{"compound": "Na5Fe6Ge2As4", "space_group": "Cm", "method": "DFT-r2SCAN", "unit cell volume [Å³]": 672.5, "number of formula units Z": 2, "volume per atom [Å³]": 19.78}
{"compound": "L12 titanium trialuminide", "space_group": "Pm-3m, cubic", "method": "DFT-PBEsol", "unit cell volume [Å³]": 61.61, "number of atoms in the cell": 4}
{"compound": "hafnium nitride iodide", "space_group": "P4/nmm, tetragonal", "method": "r²SCAN+rVV10", "unit cell volume (6 atoms) [Å³]": 130.2, "volume per atom [Å³]": 21.70}
{"compound": "CsRb2Mg2Cl7", "space_group": "I4/mmm, tetragonal", "method": "r²SCAN+rVV10", "unit cell volume (Z = 2) [Å³]": 652.3}
{"compound": "ordered Sn0.25Ge0.75S0.25Te0.5Se0.25", "space_group": "P1, triclinic", "method": "DFT-r2SCAN", "unit cell volume (8 atoms) [Å³]": 213.3}
{"compound": "ordered HfW0.5Mo0.5Cr", "space_group": "C2/m, monoclinic", "method": "DFT-PBEsol", "unit cell volume (12 atoms) [Å³]": 192.8}
{"compound": "Zr3Si3N8", "space_group": "R3", "method": "DFT-PBEsol", "unit cell volume (hexagonal axes) [Å³]": 489.3, "number of atoms in the cell": 42}
{"compound": "MnFe2Pt2Ni5", "space_group": "P4/mmm, tetragonal", "method": "DFT-PBEsol", "unit cell volume (Z = 1) [Å³]": 118.6, "volume per atom [Å³]": 11.86}
{"compound": "LiNbIrAl", "space_group": "P-42m, tetragonal", "method": "HSEsol", "unit cell volume [Å³]": 229.7, "number of formula units Z": 4}
{"compound": "CaScAu", "space_group": "P-62m, hexagonal", "method": "DFT-HSE06", "unit cell volume [Å³]": 223.7, "number of atoms in the cell": 9}
{"compound": "NiMn2Se4", "space_group": "C2/m, monoclinic", "method": "DFT-r2SCAN", "unit cell volume [Å³]": 266.4, "number of formula units Z": 2}
{"compound": "C5H9NSe3S", "space_group": "P1, triclinic", "method": "rVV10", "unit cell volume (19 atoms) [Å³]": 247.4}
{"compound": "La3Pd7B2", "space_group": "R-3m, rhombohedral", "method": "DFT-r2SCAN", "unit cell volume (hexagonal axes) [Å³]": 624.6, "number of formula units Z": 3}
{"compound": "Rb2MnCl4", "space_group": "I4/mmm", "method": "r²SCAN+U", "unit cell volume [Å³]": 415.9, "number of atoms in the cell": 14, "volume per atom [Å³]": 29.71}
{"compound": "Cu3SbSe4", "space_group": "I-42m", "method": "DFT-PBEsol", "unit cell volume (Z = 2) [Å³]": 355.2}
{"compound": "CsCaGeTe3", "space_group": "P-31m, trigonal", "method": "r²SCAN+rVV10", "unit cell volume (Z = 2) [Å³]": 479.3, "volume per atom [Å³]": 39.94}
{"compound": "FeIr2Co", "space_group": "Pmmn, orthorhombic", "method": "DFT-PBEsol", "unit cell volume (Z = 2) [Å³]": 97.85}
{"compound": "B11 TiAg", "space_group": "P4/nmm", "method": "TPSS", "unit cell volume (4 atoms) [Å³]": 67.89}
{"compound": "HfZrVN3", "space_group": "P3m1", "method": "PET-OMat-S (machine-learned potential)", "remark": "not the ground state", "unit cell volume (Z = 1) [Å³]": 65.78}
{"compound": "Ba2CaGa3Sn4", "space_group": "P-4m2", "method": "DFT-r2SCAN", "unit cell volume (10 atoms) [Å³]": 293.9}
{"compound": "InBPSb", "space_group": "R3m, rhombohedral", "method": "DFT-PBE", "unit cell volume (hexagonal axes, Z = 3) [Å³]": 268.5, "volume per atom [Å³]": 22.37}
{"compound": "TiP2O6F2", "space_group": "P-3m1, trigonal", "method": "DFT (LDA)", "remark": "doubtful: it relaxed to a cell whose proportions differ from the given one's by over 8%", "unit cell volume (11 atoms) [Å³]": 125.1}
{"compound": "disilicon dinitride oxide", "space_group": "Cmc2_1, orthorhombic", "method": "MACE-MPA-0 (machine-learned potential)", "unit cell volume [Å³]": 243.9, "number of atoms in the cell": 20}
{"compound": "SrScCuTe3", "space_group": "Cmcm, orthorhombic", "method": "DFT-PBEsol", "unit cell volume [Å³]": 641.8, "number of atoms in the cell": 24}